At the r2SCAN+D3(BJ) level, Be3SeS2 (C2/m) shows a formation energy of -1.02 eV per atom.

According to DFT (r2SCAN), CsGa7 (R-3m) has a field gradient Vzz (Cs) of -4.60 ×10²¹ V/m², a field gradient's asymmetry (Cs) of 0.00, a quadrupole coupling size (Cs) of 0.382 MHz and a highest NQR line (Cs) of 0.082 MHz.

According to r2SCAN+rVV10, monoclinic K2Bi8Se13 (#12) has a highest phonon frequency of 196 cm-1, a highest longitudinal phonon frequency at gamma of 196 cm-1, a mean phonon frequency of 104 cm-1, a Debye temperature of the mean phonon frequency of 199 K, a widest phonon gap of 0 cm-1 and a zero point energy of 19.3 meV/atom.

According to DFT (r2SCAN), Pr3Ni2Ga2 (Pbcm) has a mean Bader basin volume (Pr) of 22.9 Å³, a mean Bader basin volume (Ni) of 18.5 Å³ and a mean Bader basin volume (Ga) of 23.4 Å³.

At the Boltzmann equation in r2SCAN+U level, pyroxene SrCoGe2O6 shows a share of the lattice thermal conductivity that is tunnelling between modes at 300 K by the Boltzmann equation in r2SCAN+U of 8.44 % and a mean width of the phonons, as a share of their frequency, at 300 K by the Boltzmann equation in r2SCAN+U of 1.94 %.

According to DFT (r2SCAN), the (210) facet of ullmannite-type BiIrSe (terminated by half a plane of Ir over Bi2Se2, from the bulk band edges) has a surface electron affinity of 4.03 eV.

According to r2SCAN+rVV10, monoclinic Rb2UO2Se2 (#12) has an electron mass (along b) of 3.3 m_e.

According to DFT (r2SCAN), orthorhombic CaCuO2 (#65) has a net magnetic moment of 0.00 μB per atom.

At the DFT (r2SCAN) level, NaSi2BO6 (C2/c) shows a formation energy of -2.80 eV per atom.

According to hybrid DFT (HSE06), tetragonal BaSrCa2Sb2O (#107) ((001) biaxial strain, ε = -1.2%) (remark: without LO-TO splitting) has a highest zone-center phonon frequency of 307 cm⁻¹.

At the HSE06+SOC level, electrons in CdV2O6 (C2/m) shows a Seebeck coefficient at 600 K (doping 1e+18 per cm³) of -791 μV/K, a Seebeck coefficient at 600 K (doping 1e+19 per cm³) of -592 μV/K, a Seebeck coefficient at 600 K (doping 1e+20 per cm³) of -394 μV/K and a Seebeck coefficient at 600 K (doping 1e+21 per cm³) of -198 μV/K.

At the r2SCAN with HSE06 band edges level, Tm on Mg's site in Mg2OSe (Pmmn) (site 2a at 0.25 0.25 0.17) (remark: further charges may be stable) shows a unpaired electrons outside 4f shells (charge +1) of 0.00 and a unpaired electrons outside 4f shells (charge 0) of 1.

At the DFT (r2SCAN) level, orthorhombic Er3Ag3Ga8 (#71) shows an electrons per atom (filled shells, Ga 4p) of 2.3 and a band centre from the Fermi level (filled shells, Ga 4p) of -3.90 eV.

According to DFT (r2SCAN), LaRu2As2 (I4/mmm) has a mean on site force constant (La) of 68 N/m, a mean on site force constant (Ru) of 213 N/m and a mean on site force constant (As) of 186 N/m.

At the GW (G₀W₀@r2SCAN) level, Al2SbAs (P-4m2) (start: r²SCAN) shows a calculated band gap of 1.63 eV.

According to hybrid DFT (HSE06), rhombohedral SrCaY4S8 (#160) has a calculated widest gap near the Fermi level of 3.494 eV and a calculated gap between filled and empty levels of 3.494 eV.

According to DFT (r2SCAN), cubic Na8SnP4 (#227) (at T = 300 K) has a lattice thermal conductivity of 1.3 W/(m K), an isotopically pure lattice thermal conductivity of 1.3 W/(m K), a lattice thermal conductivity in 100 nm grains of 1.0 W/(m K), a lattice thermal diffusivity of 0.79 mm²/s, an isochoric heat capacity of 1.61 MJ/(m³ K) and a heat capacity weighted anharmonic linewidth percent of frequency of 4.5.

According to hybrid DFT (HSE06), tetragonal CrMoN2 (#123) (under 9 GPa) (remark: doubtful: the run may have ended in a false, metastable or unconverged electronic or spin state) has a net magnetic moment of 0.29 μB per atom.

According to r2SCAN+rVV10, Fm-3m La(100) on Cmce Ba2PdF6(100) has a shortest distance across of 2.27 Å and an interface dipole of -1.64 eV.

At the hybrid DFT (HSE06) level, the (010) surface of AgGaTeS (Cc) (ending in Ag over Te, from the bulk band edges) shows a surface electron affinity of 4.11 eV.

At the DFT (r2SCAN) level, the (110) facet of tetragonal Sc2TiRh5B2 (#127) (terminated by half a plane of Ti over ScRh2) shows a tensile surface stress averaged over directions of 2.7 N/m.

At the r2SCAN with HSE06 band edges level, Nb replacing Hf in cotunnite HfO2 (remark: further charges may be stable) shows a unpaired electrons (charge +1) of 0.00, a unpaired electrons (charge 0) of 1 and a unpaired electrons (charge -1) of 2.

According to r2SCAN+rVV10, monoclinic Rb2TlCdBr6 (#14) has a nearest neighbours (Cd–Br) of 2.75 Å, a nearest neighbours (Tl–Br) of 2.92 Å and a nearest neighbours (Rb–Br) of 3.45 Å.

At the DFT-PBEsol level, the (11-20) facet of trigonal BaZrPd2Sb2 (#164) (thickness t = 6.8 Å) shows a calculated band gap of 0.00 eV.

According to hybrid DFT (HSE06), triclinic CoFe(PO4)2 (#1) has a sizes of the largest moments within atomic spheres (Fe) of 4.01 μB, a sizes of the largest moments within atomic spheres (Co) of 3.16 μB and a sizes of the largest moments within atomic spheres (O) of 0.11 μB.

At the HSE06+SOC level, Zn0.5625Mg0.4375S0.3125Se0.6875/AlP0.6875Sb0.3125 on AlP0.6875Sb0.3125(110) (remark: this method failed a lab check: barrier for electrons) shows an electron barrier from the first layer into the second of -0.127 eV.

According to DFT (r2SCAN), monoclinic Nb2V4Zn3C3 (#15) has a states at the Fermi level of 0.41 per eV per atom.

According to DFT (r2SCAN), hexagonal ScOsGe (#189) has a formation energy of -0.69 eV per atom.

According to DFT (r2SCAN), EuCd11 (I41/amd) has a volume of 22.8 Å³ per atom.

At the DFT (r2SCAN) level, Ag2FeGeS4 (I-4) (at 300 K) shows a lattice thermal conductivity of 0.89 W/(m K), an isotopically pure lattice thermal conductivity of 0.89 W/(m K), a lattice thermal conductivity in 100 nm grains of 0.71 W/(m K), a lattice thermal diffusivity of 0.50 mm²/s, an isochoric heat capacity of 1.77 MJ/(m³ K) and a heat capacity weighted anharmonic linewidth percent of frequency of 4.2.

According to r2SCAN+rVV10, P63/mmc MoSe2(0001) on I4/mmm Sm2O2Te(101) has a work of separation of 0.50 J/m², a shortest distance across of 3.09 Å and an interface dipole of 1.36 eV.

According to DFT (r2SCAN), monoclinic YBiO4 (#13) (at T = 300 K) has a frequency below which heat is carried (50%) of 62 cm-1 and a frequency below which heat is carried (90%) of 301 cm-1.